Computed values

- CSiY₃ (space group Pm3̄m, cubic), lattice parameters set to Sc₃SiC values: BEEF-vdW average DOS within approximately ±0.2 eV of the Fermi level 0.320 states/eV per atom